DFT results

Task: estimate the HSE06 + spin-orbit coupling result for holes in BaLaAuTe3 (Cmcm).
Answer: thermoelectric power at 300 K and a carrier density of 1e+18 cm⁻³ 373 μV/K, thermoelectric power at 300 K and a carrier density of 1e+19 cm⁻³ 192 μV/K, thermoelectric power at 300 K and a carrier density of 1e+20 cm⁻³ 85 μV/K and thermoelectric power at 300 K and a carrier density of 1e+21 cm⁻³ 23 μV/K

Q: What does r2SCAN + spin-orbit coupling give for electrons as charge carriers in chalcopyrite MgP$_{2}$Sn?
A: The thermoelectric power at 300 K and a carrier density of 1e+18 cm⁻³ is -277 μV/K, the thermoelectric power at 300 K and a carrier density of 1e+19 cm⁻³ is -122 μV/K, the thermoelectric power at 300 K and a carrier density of 1e+20 cm⁻³ is -120 μV/K and the thermoelectric power at 300 K and a carrier density of 1e+21 cm⁻³ is -67 μV/K.

Q: What does r2SCAN + spin-orbit coupling give for electrons as charge carriers in GeLa$_{2}$MoO$_{8}$ (I$\bar{4}$)?
A: The thermoelectric power at 300 K and a carrier density of 1e+18 cm⁻³ is -690 μV/K, the thermoelectric power at 300 K and a carrier density of 1e+19 cm⁻³ is -492 μV/K, the thermoelectric power at 300 K and a carrier density of 1e+20 cm⁻³ is -295 μV/K and the thermoelectric power at 300 K and a carrier density of 1e+21 cm⁻³ is -112 μV/K.

Q: What does HSE06 + spin-orbit coupling give for electrons as charge carriers in γ-Cu$_{3}$S$_{3}$Sb?
A: The thermoelectric power at 300 K and a carrier density of 1e+18 cm⁻³ is -601 μV/K, the thermoelectric power at 300 K and a carrier density of 1e+19 cm⁻³ is -403 μV/K, the thermoelectric power at 300 K and a carrier density of 1e+20 cm⁻³ is -209 μV/K and the thermoelectric power at 300 K and a carrier density of 1e+21 cm⁻³ is -58 μV/K.

Q: What does r2SCAN + spin-orbit coupling give for electrons as charge carriers in CSi (P3m1)?
A: The thermoelectric power at 300 K and a carrier density of 1e+18 cm⁻³ is -475 μV/K, the thermoelectric power at 300 K and a carrier density of 1e+19 cm⁻³ is -280 μV/K and the thermoelectric power at 300 K and a carrier density of 1e+21 cm⁻³ is -24 μV/K.

Q: What does HSE06 + spin-orbit coupling give for electrons as charge carriers in LaO$_{4}$Y (Cm)?
A: The thermoelectric power at 300 K and a carrier density of 1e+18 cm⁻³ is -593 μV/K, the thermoelectric power at 300 K and a carrier density of 1e+19 cm⁻³ is -398 μV/K, the thermoelectric power at 300 K and a carrier density of 1e+20 cm⁻³ is -223 μV/K and the thermoelectric power at 300 K and a carrier density of 1e+21 cm⁻³ is -105 μV/K.

Q: What does HSE06 + spin-orbit coupling give for holes in Sr3SbBO3 (P63/mmc)?
A: The thermoelectric power at 300 K and a carrier density of 1e+18 cm⁻³ is 545 μV/K, the thermoelectric power at 300 K and a carrier density of 1e+19 cm⁻³ is 351 μV/K, the thermoelectric power at 300 K and a carrier density of 1e+20 cm⁻³ is 186 μV/K and the thermoelectric power at 300 K and a carrier density of 1e+21 cm⁻³ is 108 μV/K.

Q: What does r2SCAN + spin-orbit coupling give for electrons as charge carriers in CuS$_{3}$TlZr (Cmcm) (remark: The undoped crystal's own electrons and holes change the coefficient by 10 μV/K or more up to 10¹⁹ per cm³ at 900 K, and the second set's often at heavier doping and lower temperature too. Those values hang on the gap, and on giving electrons and holes the same relaxation time. r2SCAN usually makes a gap too narrow)?
A: The thermoelectric power at 300 K and a carrier density of 1e+18 cm⁻³ is -572 μV/K, the thermoelectric power at 300 K and a carrier density of 1e+19 cm⁻³ is -377 μV/K, the thermoelectric power at 300 K and a carrier density of 1e+20 cm⁻³ is -206 μV/K and the thermoelectric power at 300 K and a carrier density of 1e+21 cm⁻³ is -62 μV/K.

Q: What does HSE06 + spin-orbit coupling give for electrons as charge carriers in C$_{2}$Ca-III (C2/m)?
A: The thermoelectric power at 300 K and a carrier density of 1e+18 cm⁻³ is -485 μV/K, the thermoelectric power at 300 K and a carrier density of 1e+19 cm⁻³ is -289 μV/K, the thermoelectric power at 300 K and a carrier density of 1e+20 cm⁻³ is -117 μV/K and the thermoelectric power at 300 K and a carrier density of 1e+21 cm⁻³ is -29 μV/K.

Q: What does HSE06 + spin-orbit coupling give for electrons as charge carriers in BeCu$_{2}$GeTe$_{4}$ (I$\bar{4}$)?
A: The thermoelectric power at 300 K and a carrier density of 1e+18 cm⁻³ is -378 μV/K, the thermoelectric power at 300 K and a carrier density of 1e+19 cm⁻³ is -192 μV/K, the thermoelectric power at 300 K and a carrier density of 1e+20 cm⁻³ is -77 μV/K and the thermoelectric power at 300 K and a carrier density of 1e+21 cm⁻³ is -29 μV/K.

Q: What does r2SCAN + spin-orbit coupling give for holes in AlInN$_{2}$ (I$\bar{4}$2d)?
A: The thermoelectric power at 300 K and a carrier density of 1e+18 cm⁻³ is 585 μV/K, the thermoelectric power at 300 K and a carrier density of 1e+19 cm⁻³ is 392 μV/K, the thermoelectric power at 300 K and a carrier density of 1e+20 cm⁻³ is 229 μV/K and the thermoelectric power at 300 K and a carrier density of 1e+21 cm⁻³ is 116 μV/K.

Q: What does HSE06 + spin-orbit coupling give for electrons as charge carriers in Se$_{4}$SiSn (P$\bar{4}$2c)?
A: The thermoelectric power at 300 K and a carrier density of 1e+18 cm⁻³ is -285 μV/K, the thermoelectric power at 300 K and a carrier density of 1e+19 cm⁻³ is -122 μV/K and the thermoelectric power at 300 K and a carrier density of 1e+20 cm⁻³ is -50 μV/K.

Task: estimate the HSE06 + spin-orbit coupling result for electrons as charge carriers in CdMg$_{3}$O$_{4}$ (Pmmm).
Answer: thermoelectric power at 300 K and a carrier density of 1e+18 cm⁻³ -345 μV/K, thermoelectric power at 300 K and a carrier density of 1e+19 cm⁻³ -161 μV/K and thermoelectric power at 300 K and a carrier density of 1e+20 cm⁻³ -45 μV/K

Task: estimate the HSE06 + spin-orbit coupling result for holes in BiInS$_{2}$ (R$\bar{3}$m).
Answer: thermoelectric power at 300 K and a carrier density of 1e+18 cm⁻³ -1 μV/K, thermoelectric power at 300 K and a carrier density of 1e+20 cm⁻³ -2 μV/K and thermoelectric power at 300 K and a carrier density of 1e+21 cm⁻³ -2 μV/K

Q: What does r2SCAN + spin-orbit coupling give for holes in AlInSb$_{2}$ (R3m) (remark: The undoped crystal's own electrons and holes change the coefficient by 10 μV/K or more up to 10¹⁸ per cm³ at 900 K, and the second set's often at heavier doping and lower temperature too. Those values hang on the gap, and on giving electrons and holes the same relaxation time. r2SCAN usually makes a gap too narrow. HSE06 gives these bands a gap of 0.91 eV)?
A: The thermoelectric power at 300 K and a carrier density of 1e+18 cm⁻³ is 317 μV/K, the thermoelectric power at 300 K and a carrier density of 1e+19 cm⁻³ is 158 μV/K and the thermoelectric power at 300 K and a carrier density of 1e+20 cm⁻³ is 79 μV/K.

Q: What does r2SCAN + spin-orbit coupling give for electrons as charge carriers in C$_{10}$H$_{18}$O$_{4}$Pb (P$\bar{1}$) (remark: The electrons are so heavy that they may hop rather than move in bands, which the calculation assumes)?
A: The thermoelectric power at 300 K and a carrier density of 1e+18 cm⁻³ is -665 μV/K, the thermoelectric power at 300 K and a carrier density of 1e+19 cm⁻³ is -467 μV/K, the thermoelectric power at 300 K and a carrier density of 1e+20 cm⁻³ is -266 μV/K and the thermoelectric power at 300 K and a carrier density of 1e+21 cm⁻³ is -54 μV/K.

Task: estimate the HSE06 + spin-orbit coupling result for holes in BrSSb (Pnma).
Answer: thermoelectric power at 300 K and a carrier density of 1e+18 cm⁻³ 541 μV/K, thermoelectric power at 300 K and a carrier density of 1e+19 cm⁻³ 346 μV/K, thermoelectric power at 300 K and a carrier density of 1e+20 cm⁻³ 172 μV/K and thermoelectric power at 300 K and a carrier density of 1e+21 cm⁻³ 84 μV/K

Task: estimate the r2SCAN + spin-orbit coupling result for electrons as charge carriers in CaK$_{2}$O$_{7}$V$_{2}$ (P$\bar{1}$) (remark: The electrons are so heavy that they may hop rather than move in bands, which the calculation assumes).
Answer: thermoelectric power at 300 K and a carrier density of 1e+18 cm⁻³ -752 μV/K, thermoelectric power at 300 K and a carrier density of 1e+19 cm⁻³ -553 μV/K, thermoelectric power at 300 K and a carrier density of 1e+20 cm⁻³ -354 μV/K and thermoelectric power at 300 K and a carrier density of 1e+21 cm⁻³ -153 μV/K

Q: What does HSE06 + spin-orbit coupling give for holes in Zn3BeSe4 (I-42m)?
A: The thermoelectric power at 300 K and a carrier density of 1e+18 cm⁻³ is 492 μV/K, the thermoelectric power at 300 K and a carrier density of 1e+19 cm⁻³ is 299 μV/K, the thermoelectric power at 300 K and a carrier density of 1e+20 cm⁻³ is 132 μV/K and the thermoelectric power at 300 K and a carrier density of 1e+21 cm⁻³ is 43 μV/K.

Q: What does HSE06 + spin-orbit coupling give for holes in BeMgP$_{4}$Sn$_{2}$ (I$\bar{4}$)?
A: The thermoelectric power at 300 K and a carrier density of 1e+18 cm⁻³ is 497 μV/K, the thermoelectric power at 300 K and a carrier density of 1e+19 cm⁻³ is 307 μV/K, the thermoelectric power at 300 K and a carrier density of 1e+20 cm⁻³ is 147 μV/K and the thermoelectric power at 300 K and a carrier density of 1e+21 cm⁻³ is 51 μV/K.

Task: estimate the HSE06 + spin-orbit coupling result for holes in pyrite-type RuS$_{2}$ (Pa$\bar{3}$).
Answer: thermoelectric power at 300 K and a carrier density of 1e+18 cm⁻³ 803 μV/K, thermoelectric power at 300 K and a carrier density of 1e+19 cm⁻³ 605 μV/K, thermoelectric power at 300 K and a carrier density of 1e+20 cm⁻³ 409 μV/K and thermoelectric power at 300 K and a carrier density of 1e+21 cm⁻³ 223 μV/K

Task: estimate the r2SCAN + spin-orbit coupling result for electrons in Bi4V2O11 (Cm).
Answer: thermoelectric power at 300 K and a carrier density of 1e+18 cm⁻³ -562 μV/K, thermoelectric power at 300 K and a carrier density of 1e+19 cm⁻³ -365 μV/K, thermoelectric power at 300 K and a carrier density of 1e+20 cm⁻³ -184 μV/K and thermoelectric power at 300 K and a carrier density of 1e+21 cm⁻³ -65 μV/K

Task: estimate the r2SCAN + spin-orbit coupling result for holes in Ca$_{4}$N$_{12}$P$_{6}$S (I$\bar{4}$3m).
Answer: thermoelectric power at 300 K and a carrier density of 1e+18 cm⁻³ 710 μV/K, thermoelectric power at 300 K and a carrier density of 1e+19 cm⁻³ 512 μV/K, thermoelectric power at 300 K and a carrier density of 1e+20 cm⁻³ 317 μV/K and thermoelectric power at 300 K and a carrier density of 1e+21 cm⁻³ 143 μV/K

Q: What does r2SCAN + spin-orbit coupling give for electrons in C12H12CdCl2N2O2 (P-1)?
A: The thermoelectric power at 300 K and a carrier density of 1e+18 cm⁻³ is -612 μV/K, the thermoelectric power at 300 K and a carrier density of 1e+19 cm⁻³ is -414 μV/K, the thermoelectric power at 300 K and a carrier density of 1e+20 cm⁻³ is -223 μV/K and the thermoelectric power at 300 K and a carrier density of 1e+21 cm⁻³ is -58 μV/K.

Task: estimate the HSE06 + spin-orbit coupling result for electrons as charge carriers in antiperovskite AlCY$_{3}$.
Answer: thermoelectric power at 300 K and a carrier density of 1e+18 cm⁻³ -32 μV/K, thermoelectric power at 300 K and a carrier density of 1e+19 cm⁻³ -34 μV/K, thermoelectric power at 300 K and a carrier density of 1e+20 cm⁻³ -40 μV/K and thermoelectric power at 300 K and a carrier density of 1e+21 cm⁻³ -28 μV/K

Task: estimate the HSE06 + spin-orbit coupling result for holes in Ag$_{2}$MgS$_{4}$Sn (I$\bar{4}$).
Answer: thermoelectric power at 300 K and a carrier density of 1e+18 cm⁻³ 545 μV/K, thermoelectric power at 300 K and a carrier density of 1e+19 cm⁻³ 351 μV/K, thermoelectric power at 300 K and a carrier density of 1e+20 cm⁻³ 188 μV/K and thermoelectric power at 300 K and a carrier density of 1e+21 cm⁻³ 79 μV/K

Task: estimate the HSE06 + spin-orbit coupling result for holes in Sr2ZnGe2OS6 (P-421m).
Answer: thermoelectric power at 300 K and a carrier density of 1e+18 cm⁻³ 691 μV/K, thermoelectric power at 300 K and a carrier density of 1e+19 cm⁻³ 493 μV/K, thermoelectric power at 300 K and a carrier density of 1e+20 cm⁻³ 296 μV/K and thermoelectric power at 300 K and a carrier density of 1e+21 cm⁻³ 116 μV/K

Task: estimate the r2SCAN + spin-orbit coupling result for holes in Cu2SiSe3 (Cmc21) (remark: The undoped crystal's own electrons and holes change the coefficient by 10 μV/K or more up to 10¹⁸ per cm³ at 900 K, and the second set's often at heavier doping and lower temperature too. Those values hang on the gap, and on giving electrons and holes the same relaxation time. r2SCAN usually makes a gap too narrow. HSE06 gives these bands a gap of 1.68 eV).
Answer: thermoelectric power at 300 K and a carrier density of 1e+18 cm⁻³ 541 μV/K, thermoelectric power at 300 K and a carrier density of 1e+19 cm⁻³ 346 μV/K, thermoelectric power at 300 K and a carrier density of 1e+20 cm⁻³ 175 μV/K and thermoelectric power at 300 K and a carrier density of 1e+21 cm⁻³ 70 μV/K

Q: What does HSE06 + spin-orbit coupling give for holes in Y2Si2O7 (P21/m)?
A: The thermoelectric power at 300 K and a carrier density of 1e+18 cm⁻³ is 635 μV/K, the thermoelectric power at 300 K and a carrier density of 1e+19 cm⁻³ is 438 μV/K, the thermoelectric power at 300 K and a carrier density of 1e+20 cm⁻³ is 250 μV/K and the thermoelectric power at 300 K and a carrier density of 1e+21 cm⁻³ is 109 μV/K.

Task: estimate the r2SCAN + spin-orbit coupling result for holes in Pt2CuAl (P4/mmm) (remark: The undoped crystal's own electrons and holes change the coefficient by 10 μV/K or more up to 10²¹ per cm³ at 300 K, up to 10²¹ at 600 K and up to 10²¹ at 900 K, and the second set's often at heavier doping and lower temperature too. Those values hang on the overlap, and on giving electrons and holes the same relaxation time).
Answer: thermoelectric power at 300 K and a carrier density of 1e+18 cm⁻³ 6 μV/K, thermoelectric power at 300 K and a carrier density of 1e+19 cm⁻³ 6 μV/K, thermoelectric power at 300 K and a carrier density of 1e+20 cm⁻³ 6 μV/K and thermoelectric power at 300 K and a carrier density of 1e+21 cm⁻³ 6 μV/K

Q: What does HSE06 + spin-orbit coupling give for holes in Li4As2O7 (P-1) (remark: The holes are so heavy that they may hop rather than move in bands, which the calculation assumes)?
A: The thermoelectric power at 300 K and a carrier density of 1e+18 cm⁻³ is 721 μV/K, the thermoelectric power at 300 K and a carrier density of 1e+19 cm⁻³ is 522 μV/K, the thermoelectric power at 300 K and a carrier density of 1e+20 cm⁻³ is 325 μV/K and the thermoelectric power at 300 K and a carrier density of 1e+21 cm⁻³ is 135 μV/K.

Task: estimate the HSE06 + spin-orbit coupling result for holes in ClO$_{4}$Tl (Pnma).
Answer: thermoelectric power at 300 K and a carrier density of 1e+18 cm⁻³ 611 μV/K, thermoelectric power at 300 K and a carrier density of 1e+19 cm⁻³ 413 μV/K, thermoelectric power at 300 K and a carrier density of 1e+20 cm⁻³ 221 μV/K and thermoelectric power at 300 K and a carrier density of 1e+21 cm⁻³ 69 μV/K